Calculated properties

HSE06 gives Na1 O14 P4 Ru2 (space group P-1, triclinic) a theoretical gap of one spin of 3.87 eV. HSE06 gives Ce6 O12 Ta1 (space group R-3, rhombohedral) a theoretical gap of one spin of 5.62 eV. HSE06 predicts that Sr3Fe2ScO9 (space group P-3m1) has a theoretical gap of one spin of 2.28 eV. HSE06 predicts that O12 Sb1 Sc6 (space group R-3, rhombohedral) has a theoretical gap of one spin of 5.83 eV. HSE06 gives Ba3Fe2GaO9 (space group P-3m1) a theoretical gap of one spin of 2.57 eV. HSE06 predicts that Ag1 F6 K2 Pd1 (space group Fm-3m, cubic) has a theoretical gap of one spin of 3.35 eV. HSE06 predicts that K3Hg2PtO6 (space group C2/m) has a theoretical gap of one spin of 2.63 eV. HSE06 predicts that F1 Mn1 Se1 (space group P3m1, trigonal) has a theoretical gap of one spin of 3.20 eV. HSE06 gives Na1 Ni1 Pu2 S4 (space group Cmcm, orthorhombic) a theoretical gap of one spin of 2.37 eV. HSE06 predicts that Ir1 Mn1 O6 Rh1 (space group P-31c, trigonal) has a theoretical gap of one spin of 3.80 eV. HSE06 gives Mg2 Ni9 O13 (space group C2/m, monoclinic) a theoretical gap of one spin of 3.23 eV.